Calculated properties

We ran GGA-PBEsol on monoclinic Be1 Cd3 S2 Te2 in Cm, monoclinic and found that its unit-cell volume (Z = 2) is 411.3 Å³ and its volume per atom is 25.71 Å³.
When orthorhombic Li1 Mo1 O6 V1 in Ama2, orthorhombic is calculated with GGA-PBE, the unit cell volume (Z = 4) is 1107 Å³.
When tetragonal Nb2 Ta1 Ti1 Zn12 in I4/mmm, tetragonal is calculated with r2SCAN meta-GGA, the unit cell volume is 471.8 Å³ and the number of formula units Z is 2.
We ran PET-OMat-S (machine-learned potential) on WSi2 in Fddd and found that its unit cell volume is 755.7 Å³ and its number of formula units Z is 16.
When L12 NbRh$_3$ is calculated with r2SCAN meta-GGA, the cell volume (4 atoms) is 57.80 Å³ and the volume per atom is 14.45 Å³.
When rhombohedral Mg1 Te1 in R-3m, rhombohedral is calculated with PET-MAD-S 1.6+D3(BJ) (machine-learned potential), the unit cell volume (hexagonal axes) is 387.8 Å³ and the number of atoms in the cell is 12.
We ran r2SCAN meta-GGA on spinel CuCo$_2$S$_4$ and found that its cell volume V (56 atoms) is 837.5 Å³ and its volume per atom is 14.96 Å³.
When Nb4Mn3Ru in Pmmm is calculated with r2SCAN meta-GGA, the volume of the unit cell (8 atoms) is 117.0 Å³ and the volume per atom is 14.62 Å³.